Computed values

When orthorhombic Pb2SnS4 (Cmmm) is calculated with hybrid DFT (HSE06), the computed E_gap is 0.79 eV.
When monoclinic NiAuSe4 (P2/m) is calculated with DFT (r2SCAN) (remark: metallic, and in good metals electrons carry most of the heat), the K/G is 1.53, the longitudinal acoustic velocity is 3.29 km s⁻¹, the shear sound velocity is 1.95 km s⁻¹, the mean sound speed is 2.16 km s⁻¹, the θ_D is 231 K and the glass limit of κ_lat is 0.52 W m-1 K-1.
When TeO3 (R-3c) (+3% uniaxial strain along [0001]) is calculated with r2SCAN+D3(BJ), the computed direct band gap is 1.808 eV.
We ran DFT (r2SCAN) on hexagonal CaMgGe (P-62m) (uniaxial [0001] strain of +0.8%) and found that its a is 7.296 Å, its c-axis lattice parameter is 4.512 Å, its mass per unit volume is 3.281 g/cm^3, its average distance from each atom to its closest neighbor is 2.894 Å, its shortest Mg–neighbor distance in the first coordination shell is 2.776 Å and its maximum first-shell bond length around magnesium is 3.510 Å.
When monoclinic Na3Mg2PaTe6 (C2/m) is calculated with r2SCAN+rVV10, the computed smallest direct gap is 1.28 eV and the computed energy gap including spin-orbit interaction is 1.10 eV.
We ran r2SCAN+rVV10 on triclinic C20H14S2 (P-1) and found that its distance to the convex hull is 172 meV/atom, its cohesive energy E_c is 5.32 eV/atom and its mass per unit volume is 1.41 g/cm^3.
When Li5NBr2 (Immm) is calculated with DFT (r2SCAN), the r2SCAN-calculated gap in the absence of spin-orbit effects is 2.73 eV.
When amorphous Si0.61Y0.39O1.38N0.28 is calculated with r2SCAN+rVV10 (remark: a learned potential made the glass), the specific heat capacity in the harmonic approximation at 100 K is 0.210 J g⁻¹ K⁻¹, the specific heat capacity in the harmonic approximation at 150 K is 0.327 J g⁻¹ K⁻¹, the specific heat capacity in the harmonic approximation at 200 K is 0.422 J g⁻¹ K⁻¹, the specific heat capacity in the harmonic approximation at 250 K is 0.498 J g⁻¹ K⁻¹, the specific heat capacity in the harmonic approximation at room temperature is 0.560 J g⁻¹ K⁻¹ and the specific heat capacity in the harmonic approximation at 400 K is 0.648 J g⁻¹ K⁻¹.
When F-43m ZnTe(110) on P42/mnm MgH2(110) is calculated with r2SCAN+rVV10 with HSE06 band edges, the valence band offset ΔE_v (positive if lower in MgH2) is 2.49 eV and the conduction band offset ΔE_c (positive if lower in MgH2) is -0.351 eV.
We ran r2SCAN+U on orthorhombic SnVO4 (Cmmm) and found that its rms vibrational amplitude of tin along a single axis at T = 298 K is 0.054 Å, its rms vibrational amplitude of vanadium along a single axis at T = 298 K is 0.062 Å and its rms vibrational amplitude of oxygen along a single axis at T = 298 K is 0.070 Å.
We ran r2SCAN+rVV10 on trigonal Ba2CaSe3 (P-3m1) and found that its E_f is -2.34 eV/atom.
We ran DFT (r2SCAN) on tetragonal CoRu3Ga4 (P4/mmm) and found that its 11 component of the elastic stiffness tensor in Voigt notation is 298 GPa, its 12 component of the elastic stiffness tensor in Voigt notation is 161 GPa, its 13 component of the elastic stiffness tensor in Voigt notation is 157 GPa, its 33 component of the elastic stiffness tensor in Voigt notation is 320 GPa, its 44 component of the elastic stiffness tensor in Voigt notation is 117 GPa and its 66 component of the elastic stiffness tensor in Voigt notation is 125 GPa.
When ScBi2AsSe4Te2 (Cm) is calculated with r2SCAN+D3(BJ), the ω_max(Γ) of the simulation cell is 246.7 1/cm and the enthalpy of mixing ΔH_mix from the Cm end members ScAs3Se4Te2 and ScBi3Se4Te2 is 30.84 meV/atom.
When orthorhombic magnesium metasilicate (Pbcn) is calculated with DFT (r2SCAN), the magnetic moment per atom is 0.00 Bohr magnetons per atom.
When monoclinic Zr(PO4)F (C2/c) (for T = 600 K) is calculated with DFT (r2SCAN), the median mean free path of heat-carrying phonons is 6.7 nm, the median v_g of heat-carrying phonons is 3.3 km s⁻¹ and the median τ of heat-carrying phonons is 2.0 ps.
We ran derived from HSE06, and from the study of self-trapping (r2SCAN, with the carrier's self-interaction removed), with any spin-orbit correction on cubic Bi3Ga5O12 (Ia-3d) and found that its computed self-trapped electron level above the VBM (any SOC correction included in the gap) is 2.14 eV.
We ran hybrid DFT (HSE06) on rhombohedral Be2AlO2N (R3m) and found that its computed smallest direct gap is 6.87 eV.
When orthorhombic ordered Mg0.5Cd0.5S (Cmmm) is calculated with r2SCAN+rVV10, the magnetic moment per atom is 0.00 Bohr magnetons per atom.
When a nearest-neighbor O_N–N_i pair in hexagonal gallium nitride is calculated with hybrid DFT (HSE06), the association energy (energy cost of separating the pair) for E_F = E_v + E_g/2 is 0.00 eV and the association energy (energy cost of separating the pair) for neutral pair from neutral constituents is 1.99 eV.
We ran DFT (r2SCAN) on tetragonal AgZnGaS3 (I-42d) and found that its bulk modulus K is 73 GPa.
When monoclinic Rb3Sc2PaS6 (C2/m) is calculated with r2SCAN+rVV10, the magnetic moment per atom is 0.00 Bohr magnetons per atom.
We ran DFT (r2SCAN) on tetragonal NdNi9Si2 (I4_1/amd) and found that its NN Ni–Si separation is 2.31 Å and its NN Nd–Ni separation is 3.02 Å.
We ran r2SCAN+rVV10 on rhombohedral Y5BiSb4 (R-3m) and found that its 400–700 nm absorption cross section per volume of a sphere in water in the small-particle limit is 12 μm²/μm³ and its 700–1350 nm absorption cross section per volume of a sphere in water in the small-particle limit is 4.4 μm²/μm³.
We ran DFT (r2SCAN) on Sb migration by the interstitial mechanism in C (diamond-cubic, charge 0, unpaired electrons: 1) and found that its migration barrier in all three dimensions is 5.75 eV.
When monoclinic Sr3CoSb2O9 (C2/m) is calculated with r2SCAN+U, the volume per atom is 12.8 Å³ per atom.
We ran DD-RSH-CAM on Sb_Se in monoclinic gallium selenide (C2/m) (Wyckoff 4i, at 0.34 0 0.32 in direct coordinates) and found that its (+1/0) level relative to the valence band maximum is 0.27 eV, its (+1/0) level's depth below the conduction band minimum is 2.25 eV, its (0/−1) level relative to the valence band maximum is 0.74 eV and its (0/−1) level's depth below the conduction band minimum is 1.77 eV.
When tetragonal MnFePd2 (I4/mmm) is calculated with hybrid DFT (HSE06) (remark: not the ground state), the E_f is -0.46 eV/atom.
We ran r2SCAN+D3(BJ) on rhombohedral tantalum disulfide (R-3m) (uniaxial [1-100] strain of -0.8%) and found that its density of states within about 0.2 eV of the Fermi energy is 0.494 states/eV per atom, its average electron speed at the Fermi level is 5.378 10⁵ m/s, its strain energy E_s is 0.607 meV/atom and its uniaxial stress (tension positive) is -1.308 GPa.
We ran r2SCAN+SOC on tetragonal Ca3BN3 (P4/mmm) and found that its valence-band spin splitting is 0.00 meV, its valence-band linear Rashba/Dresselhaus spin-splitting coefficient is 0.00 eV Å, its conduction band spin-splitting energy is 0.00 meV and its SOC-induced spin-splitting parameter α (conduction band) is 0.00 eV Å.
When monoclinic In5Ga3Te2Se6 (Cm) is calculated with rVV10, the bulk modulus K is 27 GPa.
We ran DFT (r2SCAN) on orthorhombic ordered Zr0.5Ti0.5Nb7 (Cmmm) and found that its 400–700 nm absorption cross section per volume of a sphere in water in the small-particle limit is 14 μm²/μm³ and its 700–1350 nm absorption cross section per volume of a sphere in water in the small-particle limit is 3.6 μm²/μm³.
We ran DFT (r2SCAN) on Zr2PdZn16 (R3m) and found that its 11 component of the elastic stiffness tensor in Voigt notation is 207 GPa, its 12 component of the elastic stiffness tensor in Voigt notation is 77.2 GPa, its 13 component of the elastic stiffness tensor in Voigt notation is 67.2 GPa, its 33 component of the elastic stiffness tensor in Voigt notation is 207 GPa, its 44 component of the elastic stiffness tensor in Voigt notation is 60.7 GPa and its 14 component of the elastic stiffness tensor in Voigt notation is -2.8 GPa.